r²SCAN+U gives VInO3 [Pnma, #62] a cell volume (Z = 4) of 217.2 Å³.

DFT-PBEsol gives GaInP2 [P3m1, #156] a cell volume of 90.73 Å³ and a number of formula units Z of 1.

revPBE0 gives UK2O4 [Cmmm, #65] a unit cell volume of 308.8 Å³ and a number of atoms in the cell of 14.

DFT-PBEsol predicts that Ta4Ag2O11 [R-3c, #167] has a volume of the unit cell (hexagonal axes) of 1231 Å³ and a number of formula units Z of 6.